First-principles data

Cu3Au-type PtNi3 | DFT (PBE) | volume of the unit cell (Z = 1): 48.80 Å³ | volume per atom: 12.20 Å³
Os-Al compound Os8Al (space group I4/mmm, #139) | DFT (PBEsol) | cell volume V: 254.6 Å³ | number of formula units Z: 2
ZrKPO5 (space group C2/c, #15) | SevenNet-l3i5 (machine-learned potential) | unit cell volume (Z = 4): 456.5 Å³
TaNbSi (space group P3m1) | MACE-MPA-0 (machine-learned potential) | unit cell volume (3 atoms): 51.71 Å³
Ga4NP2As (space group Cm) | DFT (PBEsol) | unit cell volume (Z = 2): 290.3 Å³
In-La-Ga compound InLaGa (space group P-62m, #189) | PET-OMAD-S (machine-learned potential) | unit-cell volume (9 atoms): 221.6 Å³
Ir-Ti-Cu compound IrTiCu6 (space group P4/mmm, #123) | r2SCAN meta-GGA | unit cell volume: 100.4 Å³ | number of atoms in the cell: 8
cubic inverse perovskite Ca3GeO | r2SCAN meta-GGA | cell volume: 104.1 Å³ | number of formula units Z: 1
SiGe7 (space group P-4m2, #115) | GFN1-xTB (tight binding) | volume of the conventional unit cell: 192.4 Å³ | number of formula units Z: 1 | volume per atom: 24.05 Å³
Ti6SnPb (space group Amm2) | r²SCAN+rVV10 | cell volume (16 atoms): 286.7 Å³ | volume per atom: 17.92 Å³
NbAgGe2 (niobium silver germanide) (space group P4/nmm, #129) | DFT (PBEsol) | unit cell volume: 131.0 Å³ | number of formula units Z: 2
GaAl3Te4 (gallium aluminum telluride) (space group P3m1, #156) | r²SCAN+rVV10 | unit-cell volume: 248.6 Å³ | number of formula units Z: 1
CsGaCl4 (cesium gallium chloride) (space group Pmn21, #31) | optB86b-vdW | unit cell volume (Z = 2): 399.7 Å³
La5C2I9 (space group P-1, #2) | r²SCAN+rVV10 | volume of the unit cell: 1139 Å³ | number of formula units Z: 2 | volume per atom: 35.59 Å³
Hf-Zr-Cu compound HfZrCu6 (space group R-3, #148) | DFT (PBEsol) | unit cell volume (hexagonal axes): 334.4 Å³ | number of formula units Z: 3
InGaAlAs3 (indium gallium aluminum arsenide) (space group P3m1, #156) | DFT (PBE) | conventional cell volume: 312.7 Å³ | number of atoms in the cell: 12
Nb-Mo compound NbMo3 (space group R-3m, #166) | DFT (PBEsol) | conventional cell volume (hexagonal axes, Z = 3): 189.6 Å³ | volume per atom: 15.80 Å³
BaTiP2 (barium titanium phosphide) (space group R-3m, #166) | r²SCAN+SOC | volume of the conventional unit cell (hexagonal axes, 12 atoms): 273.4 Å³
Zn4Ca8Ge5Si3O28 (space group P1, #1) | r²SCAN+rVV10 | volume of the conventional unit cell: 605.8 Å³ | number of formula units Z: 1
ScLiSTe (space group Pmm2) | DFT (PBEsol) | conventional cell volume (4 atoms): 86.85 Å³ | volume per atom: 21.71 Å³
LiInI4O12 (space group P-1, #2) | HSE06+D3 | conventional cell volume: 263.3 Å³ | number of atoms in the cell: 18
ZrI2Br (space group Amm2) | rev-vdW-DF2 | unit cell volume (Z = 4): 569.2 Å³ | volume per atom: 35.57 Å³
SiPt (space group I-4m2) | DFT (PBEsol) | unit cell volume: 61.32 Å³ | number of formula units Z: 2
Bi2Se3 (bismuth selenide) (space group R-3c, #167) | PET-MAD-S 1.6 (machine-learned potential) | unit cell volume (hexagonal axes, 30 atoms): 941.2 Å³
BiAuSe (bismuth gold selenide) (space group Pca21, #29) | r²SCAN+D4 | unit cell volume: 327.1 Å³ | number of formula units Z: 4
Zn2MgWO6 (space group I4/m) | DFT (PBE) | unit cell volume (20 atoms): 225.2 Å³
TiSnSi2O8 (space group P3m1) | MACE-MPA-0 (machine-learned potential) | unit cell volume: 261.4 Å³ | number of atoms in the cell: 12
Sn2SeSO10 (space group C2, #5) | r2SCAN meta-GGA | volume of the unit cell (Z = 2): 385.8 Å³
CdCu2SiS3Se (space group Cm, #8) | r2SCAN meta-GGA | cell volume V (16 atoms): 317.7 Å³
KNH2 (space group P21/m, #11) | optB86b-vdW | unit cell volume: 103.7 Å³ | number of atoms in the cell: 8
CsMgAuSe2 (cesium magnesium gold selenide) (space group Cmme, #67) | r2SCAN meta-GGA | unit cell volume: 604.8 Å³ | number of atoms in the cell: 20
hexagonal Pd2Si | DFT-LDA | conventional cell volume (9 atoms): 121.9 Å³